Calculated properties

When BaLa2Ir (R3m) is calculated with r2SCAN, the bulk modulus B_0 is 22 GPa.

When Pu(HF2)F2 (Cmcm) is calculated with r2SCAN+U, the convex hull distance ΔE_hull is 54 meV/atom and the mass per unit volume is 6.36 g/cm^3.

When La2Ti2O5Se2 (C2/m) is calculated with r2SCAN + SOC (remark: The undoped crystal's own electrons and holes change the coefficient by 10 μV/K or more up to 10¹⁸ per cm³ at 900 K, and the second set's often at heavier doping and lower temperature too. Those values hang on the gap, and on giving electrons and holes the same relaxation time. r2SCAN usually makes a gap too narrow. HSE06 gives these bands a gap of 1.50 eV), the thermopower S (undoped, T = 600 K) is 210 μV K⁻¹ and the thermopower S (undoped, T = 900 K) is 144 μV K⁻¹.

When YCuO3 (100) (Pnma) (9.3 Å slab) is calculated with PBEsol, the specific surface energy is 1.09 J/m².

When Cs3KAu2H6 (P-3m1) is calculated with r2SCAN+rVV10 shifted to the HSE06 gap, the refractive index in the long-wavelength limit is 1.91, the ε_inf is 3.65, the n(589 nm) is 2.00, the long-wavelength refractive-index anisotropy is 0.096, the optical anisotropy Δn (589 nm) is 0.124 and the constringence is 12.

We ran r2SCAN on LaYPdAg (Amm2) and found that its bare Drude plasma energy is 3.82 eV, its lowest unscreened intraband plasma energy over electric-field directions is 3.16 eV, its lowest plasmon energy ħω_pl is 6.85 eV, its Q_LSP (−ε′/ε″) at 633 nm is 0.10, its opaque-surface solar absorptance α_sol is 42 % and its fraction of daylight transmitted by a 10-nm-thick film is 36 %.

When La2Rh4Bi3Sb (P-4m2) is calculated with r2SCAN, the formation energy from the elements is -0.67 eV per atom.

When Fr2NaMoF6 (Fm-3m) is calculated with r2SCAN+U, the effective density of states for holes at T = 300 K is 3.4e+21 cm⁻³, the energy offset ΔE to the next same-spin valence band is 0.00 eV and the ΔE to VB top of opposite spin is 2.77 eV.

We ran r2SCAN+rVV10 on rhombohedral CrCl3 (R-3) and found that its energy per unit area required to peel a layer from the bulk is 12.9 meV/Å² and its exfoliation energy excluding the vdW contribution is 2.1 meV/Å².

When an In-for-Ge substitution in Mn3Ge (P63/mmc) (sublattice concentration 1/6) is calculated with HSE06, the electronic density of states near the Fermi level (within about 0.4 eV) is 0.502 states/eV per atom, the spin polarization near E_F is -54.06 %, the total magnetization of the cell is 75.67 Bohr magnetons and the largest atomic spin magnetic moment is 4.282 Bohr magnetons.

When Y2ScAg (P4/mmm) is calculated with r2SCAN, the magnetic moment per atom is 0.58 μB/atom.

We ran r2SCAN on NaAsTeO6 (P-31c) and found that its cell volume per atom is 12.4 Å³ per atom.

We ran GW (G₀W₀@r2SCAN) on thortveitite-type Mn2P2O7 and found that its calculated direct gap E_g^dir is 6.32 eV, its calculated band gap with SOC is 6.30 eV, its quasiparticle renormalization factor Z at the VBM is 0.79 and its renormalisation factor Z at the conduction-band minimum is 0.83.

We ran r2SCAN+U on Sr2HoMoO6 (P21/c) (remark: 4f levels left out) and found that its convex hull distance ΔE_hull is 0.0 meV/atom, its mass per unit volume is 6.39 g/cm^3 and its total magnetization excluding 4f moments is 1 μB per formula unit.

When an In-site vacancy in InGa3N4 (P-43m) is calculated with r2SCAN with HSE06 band edges, the acceptor ionization energy (-/0) is 1.56 eV and the (-/0) level's depth below the conduction band minimum is 0.58 eV.

When NbGaGe (Cmcm) is calculated with r2SCAN, the Nb 4d partial density of states at the Fermi level per eV per Nb atom is 0.58, the Ga 4s partial density of states at the Fermi level per eV per Ga atom is 0.004, the Ga 4p partial density of states at the Fermi level per eV per Ga atom is 0.074, the Ge 4s partial density of states at the Fermi level per eV per Ge atom is 0.007 and the Ge 4p partial density of states at the Fermi level per eV per Ge atom is 0.047.

We ran r2SCAN+rVV10 with HSE06 band edges on a hexagonal NbN(10-10) contact on monoclinic Al2O3(100) (remark: this method failed a lab check: a barrier's change between two metals on one substrate) and found that its Φ_Bn is 3.84 eV and its Φ_Bp is 2.80 eV.

When mobile holes (h⁺) in BaCa2Bi2 (P-3m1) is calculated with r2SCAN + SOC (remark: The undoped crystal's own electrons and holes change the coefficient by 10 μV/K or more up to 10¹⁸ per cm³ at 900 K, and the second set's often at heavier doping and lower temperature too. Those values hang on the gap, and on giving electrons and holes the same relaxation time. r2SCAN usually makes a gap too narrow. HSE06 gives these bands a gap of 1.18 eV), the thermopower S with 1e+18 carriers/cm³ at 300 K is 476 μV K⁻¹, the thermopower S with 1e+19 carriers/cm³ at 300 K is 287 μV K⁻¹, the thermopower S with 1e+20 carriers/cm³ at 300 K is 143 μV K⁻¹ and the thermopower S with 1e+21 carriers/cm³ at 300 K is 77 μV K⁻¹.

We ran r2SCAN on Sc3Pd2Si4 (C2/m) and found that its average imaginary part of the interband relative permittivity (800–2500 nm) is 30.

When Ca2GaSn2 (P4/mbm) is calculated with r2SCAN, the CIELAB lightness L* is 78, the CIE a* is 0.00, the CIELAB b* is 2 and the CIELAB chroma C* is 2.

When HgZnSe2 (P-4m2) is calculated with r2SCAN+rVV10, the vibrational contribution to the free energy at 50 K is 22 meV/atom, the vibrational contribution to the free energy at 100 K is 14 meV/atom, the vibrational contribution to the free energy at 200 K is -14 meV/atom, the vibrational contribution to the free energy at 298 K is -53 meV/atom, the vibrational contribution to the free energy at 600 K is -218 meV/atom and the vibrational contribution to the free energy at 1000 K is -497 meV/atom.

We ran r2SCAN+U+rVV10 on KTlCoI4 (P21/m) and found that its cell volume per atom is 39.1 Å³ per atom.

When Sc2SnTe4 (C2/m) (temperature: 300, grain: 50) is calculated with r2SCAN, the phonon thermal conductivity κ_ph in the direction where it is highest, from the Boltzmann equation with r2SCAN at 300 K is 2.07 W/(m K), the direction-averaged phonon thermal conductivity of the isotopically pure crystal at 300 K from the Boltzmann transport equation with r2SCAN is 1.56 W/(m K), the four-phonon scattering rate of heat-carrying phonons normalized to their total rate at 300 K (Boltzmann equation, r2SCAN functional) is 11.1 %, the phonon mean free path at 50% cumulative lattice thermal conductivity at 300 K (BTE, r2SCAN) is 19.4 nm, the a-axis lattice thermal conductivity at 300 K (r2SCAN, phonon BTE) is 1.07 W/(m K) and the κ_ph(300 K) parallel to b from the Peierls–Boltzmann equation at the r²SCAN level is 2.07 W/(m K).

We ran HSE06 on ScGaO3 (P63cm) and found that its calculated electronic band gap is 4.99 eV.

When an O-site vacancy in FrSc(SeO4)2 (P-3) (2d position, fractional coordinates 1/3, 2/3, 0.13) is calculated with r2SCAN with HSE06 band edges (remark: further charges may be stable), the zero-phonon transition energy for electron capture by the q = +1 defect is 4.72 eV, the reorganisation energy λ for electron capture by a centre of charge +1 is 1.52 eV, the average vibrational quantum for electron capture by a centre of charge +1 is 56 meV, the classical nonradiative multiphonon (NMP) barrier for electron capture in charge state +1 is 1.68 eV, the PL band maximum ħω_max for radiative capture of a CBM electron in charge state +1 is 3.20 eV and the luminescence band width at 300 K for capture of an electron by the defect with charge +1 is 0.77 eV.

We ran r2SCAN+rVV10 on CsNaMg2Sb2 (P4mm) and found that its calculated electronic band gap is 1.21 eV.

When AuCuS (Cmcm) is calculated with WC, the formation energy from the elements is 0.01 eV per atom.

We ran HSE06 + SOC on electrons in WMo3Te2Se6 (P3m1) and found that its thermopower S with 1e+18 carriers/cm³ at 600 K is -598 μV K⁻¹, its thermopower S with 1e+19 carriers/cm³ at 600 K is -404 μV K⁻¹, its thermopower S with 1e+20 carriers/cm³ at 600 K is -216 μV K⁻¹ and its thermopower S with 1e+21 carriers/cm³ at 600 K is -93 μV K⁻¹.

When the 119Sn Mössbauer effect in Ti5GaSn2 (I4/mcm) is calculated with r2SCAN, the Sn isomer shift relative to CaSnO3 or SnO2 is 1.66 mm/s, the quadrupole splitting (QS) at the Sn site is -0.82 mm/s, the electric field gradient V_zz at Sn is 9.48 ×10²¹ V/m² and the η_Q(Sn) is 0.54.

When Y2Zr2O7 (C2/m) is calculated with r2SCAN + SOC, the hole-band spin splitting is 0.00 meV, the VB spin-splitting coefficient α is 0.00 eV Å, the conduction band spin-splitting energy is 0.00 meV and the k-linear conduction-band spin-splitting coefficient is 0.00 eV Å.

When Y4TiN5 (I4/mmm) is calculated with r2SCAN, the shear modulus G is 133 GPa and the Young's modulus E is 319 GPa.

We ran rev-vdW-DF2 on BN (F-43m) and found that its formation energy from the elements is -1.34 eV per atom. Measurements on BN (F-43m) find a formation enthalpy of -266.8 kJ/mol (cubic (c-BN), 298 K, fluorine combustion calorimetry).